First-principles data

At the HSE06 level, a Sb atom occupying a Ge lattice site complexed with a Si atom occupying a Ge lattice site in rutile germania shows a complex binding energy (Sb_Ge¹⁺ + Si_Ge⁰ ⇌ (Sb_Ge–Si_Ge)¹⁺, isolated defects minus complex) of 0.08 eV. At the r2SCAN+SOC level, CaAgP (P-62m) (remark: The undoped crystal's own electrons and holes change the coefficient by 10 μV/K or more up to 10¹⁸ per cm³ at 300 K, up to 10¹⁹ at 600 K and up to 10¹⁹ at 900 K, and the second set's often at heavier doping and lower temperature too. Those values hang on the gap, and on giving electrons and holes the same relaxation time. r2SCAN usually makes a gap too narrow. HSE06 gives these bands a gap of 0.18 eV) shows an undoped Seebeck coefficient at 300 K in the density-of-states scattering model of -57 μV K⁻¹, an undoped Seebeck coefficient at 600 K in the density-of-states scattering model of -44 μV K⁻¹ and an undoped Seebeck coefficient at 900 K in the density-of-states scattering model of -35 μV K⁻¹.